## VCrGe2O8 (space group Imm2)
TM results
remark: doubtful: it includes the strain energy of another functional's geometry
excess enthalpy over a mechanical mixture of I41md CrGeO4 and I41md VGeO4: 5.755 meV per atom